First-principles data

Formula	Space group	Functional	Result
orthorhombic PaON	Pnma, No. 62	DFT-r2SCAN	electrons per atom (filled shells, N 2p) 3.7; band centre from the valence band top (filled shells, N 2p) -1.70 eV
hexagonal GaZnHf4C2	P-6m2, No. 187	DFT-r2SCAN	electrons per atom (filled shells, Ga 4p) 2.2; band centre from the Fermi level (filled shells, Ga 4p) -2.19 eV; electrons per atom (filled shells, C 2p) 3.3; band centre from the Fermi level (filled shells, C 2p) -3.46 eV
orthorhombic ordered Cd0.5Zn0.5Te0.5Se0.5	I2_12_12_1, No. 24	r2SCAN+rVV10	electrons per atom (filled shells, Cd 4d) 10; band centre from the valence band top (filled shells, Cd 4d) -8.27 eV; electrons per atom (filled shells, Zn 3d) 10; band centre from the valence band top (filled shells, Zn 3d) -6.65 eV; electrons per atom (filled shells, Te 5s) 1.9; band centre from the valence band top (filled shells, Te 5s) -10.90 eV
monoclinic ordered Ra2CuO2I0.5Br0.5	P2/m, No. 10	r2SCAN+rVV10	electrons per atom (filled shells, Br 4p) 5.8; band centre from the valence band top (filled shells, Br 4p) -3.16 eV
monoclinic CdBaTl2F6	P2_1/c, No. 14	DFT-r2SCAN	electrons per atom (filled shells, Cd 4d) 10; band centre from the valence band top (filled shells, Cd 4d) -5.37 eV; electrons per atom (filled shells, F 2p) 5.7; band centre from the valence band top (filled shells, F 2p) -2.16 eV
tetragonal AgBaSb2	P4/nmm, No. 129	r2SCAN+rVV10	electrons per atom (filled shells, Ba 5p) 6.0; band centre from the Fermi level (filled shells, Ba 5p) -13.31 eV; electrons per atom (filled shells, Ag 4d) 9.8; band centre from the Fermi level (filled shells, Ag 4d) -4.58 eV; electrons per atom (filled shells, Sb 5s) 1.8; band centre from the Fermi level (filled shells, Sb 5s) -8.82 eV
La2Bi2OS4F	P-4m2	DFT-r2SCAN	electrons per atom (filled shells, F 2p) 5.4; band centre from the Fermi level (filled shells, F 2p) -8.15 eV
triclinic MoErO4Br	P-1, No. 2	DFT-r2SCAN	electrons per atom (filled shells, Er 5d) 1.2; band centre from the valence band top (filled shells, Er 5d) -3.88 eV; electrons per atom (filled shells, Mo 4d) 3.4; band centre from the valence band top (filled shells, Mo 4d) -5.39 eV; electrons per atom (filled shells, O 2p) 4.7; band centre from the valence band top (filled shells, O 2p) -3.73 eV
tetragonal ordered HgSn0.5Si0.5As2	I-4, No. 82	r2SCAN+rVV10	electrons per atom (filled shells, Hg 5d) 9.9; band centre from the Fermi level (filled shells, Hg 5d) -7.22 eV; electrons per atom (filled shells, Sn 5s) 1.3; band centre from the Fermi level (filled shells, Sn 5s) -8.24 eV; electrons per atom (filled shells, Sn 5p) 2.2; electrons per atom (filled shells, Si 3p) 2.4
orthorhombic La2GeSe	Pmmn, No. 59	r2SCAN+rVV10	electrons per atom (filled shells, La 5d) 2.0; electrons per atom (filled shells, La 4f) 0.1; band centre from the Fermi level (filled shells, La 4f) -1.41 eV; electrons per atom (filled shells, Ge 4s) 1.4; band centre from the Fermi level (filled shells, Ge 4s) -7.11 eV; electrons per atom (filled shells, Ge 4p) 3.1
orthorhombic GaNa4KO4	Pbca, No. 61	DFT-r2SCAN	electrons per atom (filled shells, K 3p) 6.0; band centre from the valence band top (filled shells, K 3p) -12.43 eV; electrons per atom (filled shells, Ga 4s) 0.7; band centre from the valence band top (filled shells, Ga 4s) -7.29 eV; electrons per atom (filled shells, Ga 4p) 0.9; band centre from the valence band top (filled shells, Ga 4p) -2.00 eV
Cs2LiMoF6	Fm-3m	r2SCAN+U	electrons per atom (filled shells, Cs 5p) 5.9; band centre from the valence band top (filled shells, Cs 5p) -6.44 eV; electrons per atom (filled shells, Mo 4d) 3.9; band centre from the valence band top (filled shells, Mo 4d) -2.30 eV; electrons per atom (filled shells, F 2p) 5.7; band centre from the valence band top (filled shells, F 2p) -3.73 eV